DFT results

Task: estimate the r²SCAN+rVV10 result for Rb2PdS2 [Immm].
Answer: distance to the convex hull 0.0 meV per atom, crystal binding energy relative to isolated atoms 3.52 eV per atom and volumetric mass density 4.39 g/cm³

Task: estimate the r2SCAN result for Ga2K2O9P2 [P-1].
Answer: distance to the convex hull 25 meV per atom, crystal binding energy relative to isolated atoms 4.99 eV per atom and volumetric mass density 3.16 g/cm³

Q: What does r2SCAN give for Ac2LiS6Ta [R-3]?
A: The distance to the convex hull is 10 meV per atom, the crystal binding energy relative to isolated atoms is 5.32 eV per atom, the volumetric mass density is 6.16 g/cm³ and the DFT+SOC formation energy is -1.884 eV per atom.

When CuGaSe4Sn (tetragonal) is measured, the density is 5.49 g/cm³ (directly measured).
Task: estimate the r²SCAN+rVV10 result for CuGaSe4Sn [I-4].
Answer: distance to the convex hull 12 meV per atom, crystal binding energy relative to isolated atoms 3.56 eV per atom, volumetric mass density 5.49 g/cm³ and DFT+SOC formation energy -0.496 eV per atom

Q: What does r2SCAN give for KCdAu3(CN)6 [P312]?
A: The distance to the convex hull is 248 meV per atom, the crystal binding energy relative to isolated atoms is 4.98 eV per atom, the volumetric mass density is 4.46 g/cm³ and the DFT+SOC formation energy is 0.122 eV per atom.

Task: estimate the r²SCAN+rVV10 result for S3Th [P2_1/m].
Answer: distance to the convex hull 42 meV per atom, crystal binding energy relative to isolated atoms 5.64 eV per atom, volumetric mass density 5.32 g/cm³ and DFT+SOC formation energy -1.741 eV per atom

Task: estimate the r2SCAN result for Na2HfSi2O7 [P-1].
Answer: distance to the convex hull 0.0 meV per atom, crystal binding energy relative to isolated atoms 6.17 eV per atom, volumetric mass density 4.39 g/cm³ and DFT+SOC formation energy -3.028 eV per atom

Q: What does r²SCAN+rVV10 give for K2Se3Si [C2/m]?
A: The distance to the convex hull is 0.0 meV per atom, the crystal binding energy relative to isolated atoms is 3.59 eV per atom and the volumetric mass density is 3.15 g/cm³.

Q: What does r²SCAN+rVV10 give for ordered Na0.75Li0.25At [Cmmm]?
A: The distance to the convex hull is 7 meV per atom, the volumetric mass density is 5.57 g/cm³ and the DFT+SOC formation energy is -1.110 eV per atom.

Task: estimate the r²SCAN+U+rVV10 result for Cl8Co2NaRb3 [P-3m1].
Answer: distance to the convex hull 29 meV per atom and volumetric mass density 2.82 g/cm³

Task: estimate the r2SCAN result for LaN3V [P1].
Answer: distance to the convex hull 52 meV per atom, crystal binding energy relative to isolated atoms 5.85 eV per atom and volumetric mass density 5.98 g/cm³

Q: What does r²SCAN+rVV10 give for YbBr2 [Pbcn]?
A: The distance to the convex hull is 15 meV per atom, the crystal binding energy relative to isolated atoms is 3.90 eV per atom, the volumetric mass density is 5.81 g/cm³ and the DFT+SOC formation energy is -2.121 eV per atom.

Task: estimate the r²SCAN+rVV10 result for AsCs2Rb [P6_3/mmc].
Answer: distance to the convex hull 0.0 meV per atom, crystal binding energy relative to isolated atoms 1.82 eV per atom and volumetric mass density 3.95 g/cm³

When K2SnF6(H2O) (monoclinic) is measured, the density is 3.053 g/cm³.
Task: estimate the r2SCAN result for K2SnF6·H2O [Fddd].
Answer: distance to the convex hull 42 meV per atom, crystal binding energy relative to isolated atoms 3.94 eV per atom, volumetric mass density 3.03 g/cm³ and DFT+SOC formation energy -2.459 eV per atom

Experimentally, Ag4MnS6Sb2 (P21/c) has a density of 5.51 g/cm³ (samsonite, single crystal, microbalance).
Q: What does r2SCAN give for samsonite (Ag4MnS6Sb2)?
A: The distance to the convex hull is 17 meV per atom, the crystal binding energy relative to isolated atoms is 3.24 eV per atom, the volumetric mass density is 5.42 g/cm³ and the DFT+SOC formation energy is -0.350 eV per atom.

Q: What does r²SCAN+rVV10 give for Ac2HgS4 [C2/m]?
A: The distance to the convex hull is 30 meV per atom, the crystal binding energy relative to isolated atoms is 4.83 eV per atom, the volumetric mass density is 5.99 g/cm³ and the DFT+SOC formation energy is -1.864 eV per atom.